MACE-MPA-0+D3(BJ) (machine-learned potential) predicts that AlBi2Ca2BO8 in Cm has a cell volume of 384.9 Å³ and a number of formula units Z of 2.
PBE+U predicts that MgNi2O3 in Immm has a cell volume of 112.7 Å³ and a number of atoms in the cell of 12.
r2SCAN gives Mg2IrIn3 in P63/mmc a cell volume (Z = 2) of 251.6 Å³.
PBE gives GaMg2Li in Fm-3m a cell volume of 297.8 Å³, a number of formula units Z of 4 and a volume per atom of 18.61 Å³.